crystal & space group & theory & remark & result \\
\hline
tetragonal indium monotelluride & - & r²SCAN + SOC & The undoped crystal's own electrons and holes change the coefficient by 10 μV/K or more up to 10¹⁹ per cm³ at 300 K, up to 10²⁰ at 600 K and up to 10²⁰ at 900 K, and the second set's often at heavier doping and lower temperature too. Those values, of which some even have their sign reversed, hang on the overlap, and on giving electrons and holes the same relaxation time. r2SCAN can close a real gap. HSE06 gives these bands a gap of 0.15 eV & thermopower S (undoped, T = 300 K) -52 μV K⁻¹; thermopower S (undoped, T = 600 K) -66 μV K⁻¹; thermopower S (undoped, T = 900 K) -71 μV K⁻¹ \\
iridium(III) sulfide (Ir$_2$S$_3$) & #60 & r²SCAN + SOC & The undoped crystal's own electrons and holes change the coefficient by 10 μV/K or more up to 10¹⁸ per cm³ at 900 K, and the second set's often at heavier doping and lower temperature too. Those values hang on the gap, and on giving electrons and holes the same relaxation time. r2SCAN usually makes a gap too narrow & thermopower S (undoped, T = 600 K) 142 μV K⁻¹; thermopower S (undoped, T = 900 K) 114 μV K⁻¹ \\
strontium calcium indium arsenide (Sr$_2$CaIn$_2$As$_4$) & #12 & r²SCAN + SOC & The undoped crystal's own electrons and holes change the coefficient by 10 μV/K or more up to 10¹⁸ per cm³ at 600 K and up to 10¹⁹ at 900 K, and the second set's often at heavier doping and lower temperature too. Those values, of which some even have their sign reversed, hang on the gap, and on giving electrons and holes the same relaxation time. r2SCAN usually makes a gap too narrow. HSE06 gives these bands a gap of 0.73 eV & thermopower S (undoped, T = 300 K) -288 μV K⁻¹; thermopower S (undoped, T = 600 K) -152 μV K⁻¹; thermopower S (undoped, T = 900 K) -112 μV K⁻¹ \\
cadmium zinc telluride (CdZnTe$_2$) & #8 & r²SCAN + SOC & - & thermopower S (undoped, best-conducting direction, 600 K) -818 μV K⁻¹; thermopower S (undoped, best-conducting direction, 900 K) -524 μV K⁻¹; Seebeck coeff. (intrinsic, 2nd most conductive direction, 600 K) -649 μV K⁻¹; Seebeck coeff. (intrinsic, 2nd most conductive direction, 900 K) -448 μV K⁻¹; Seebeck coefficient S of the undoped material at 600 K along the principal axis of lowest conductivity -728 μV K⁻¹; Seebeck coefficient S of the undoped material at 900 K along the principal axis of lowest conductivity -461 μV K⁻¹ \\
Bi1 Se3 Te1 & #11 & HSE06 + SOC & - & thermopower S (undoped, best-conducting direction, 300 K) 2 μV K⁻¹; thermopower S (undoped, best-conducting direction, 600 K) 3 μV K⁻¹; thermopower S (undoped, best-conducting direction, 900 K) 1 μV K⁻¹; Seebeck coeff. (intrinsic, 2nd most conductive direction, 300 K) -7 μV K⁻¹; Seebeck coeff. (intrinsic, 2nd most conductive direction, 600 K) -9 μV K⁻¹; Seebeck coeff. (intrinsic, 2nd most conductive direction, 900 K) -9 μV K⁻¹ \\
In1 S1 Te1 & #14 & r²SCAN + SOC & The undoped crystal's own electrons and holes change the coefficient by 10 μV/K or more up to 10¹⁹ per cm³ at 300 K, up to 10²⁰ at 600 K and up to 10²⁰ at 900 K, and the second set's often at heavier doping and lower temperature too. Those values hang on the gap, and on giving electrons and holes the same relaxation time. r2SCAN usually makes a gap too narrow. HSE06 gives these bands a gap of 0.46 eV & thermopower S (undoped, best-conducting direction, 300 K) 346 μV K⁻¹; thermopower S (undoped, best-conducting direction, 600 K) 264 μV K⁻¹; thermopower S (undoped, best-conducting direction, 900 K) 220 μV K⁻¹; Seebeck coeff. (intrinsic, 2nd most conductive direction, 300 K) -102 μV K⁻¹; Seebeck coeff. (intrinsic, 2nd most conductive direction, 600 K) -49 μV K⁻¹; Seebeck coeff. (intrinsic, 2nd most conductive direction, 900 K) -41 μV K⁻¹ \\
monoclinic silver(II) oxide & - & r²SCAN + SOC & The undoped crystal's own electrons and holes change the coefficient by 10 μV/K or more up to 10¹⁹ per cm³ at 300 K, up to 10²⁰ at 600 K and up to 10²¹ at 900 K, and the second set's often at heavier doping and lower temperature too. Those values, of which some even have their sign reversed, hang on the gap, and on giving electrons and holes the same relaxation time. r2SCAN usually makes a gap too narrow. HSE06 gives these bands a gap of 0.84 eV & thermopower S (undoped, T = 300 K) -166 μV K⁻¹; thermopower S (undoped, T = 600 K) -93 μV K⁻¹; thermopower S (undoped, T = 900 K) -65 μV K⁻¹ \\
rhombohedral germanium telluride & - & r²SCAN + SOC & The undoped crystal's own electrons and holes change the coefficient by 10 μV/K or more up to 10¹⁸ per cm³ at 600 K and up to 10¹⁹ at 900 K, and the second set's often at heavier doping and lower temperature too. Those values hang on the gap, and on giving electrons and holes the same relaxation time. r2SCAN usually makes a gap too narrow. HSE06 gives these bands a gap of 0.61 eV & thermopower S (undoped, T = 300 K) -68 μV K⁻¹; thermopower S (undoped, T = 600 K) -2 μV K⁻¹; thermopower S (undoped, T = 900 K) -12 μV K⁻¹ \\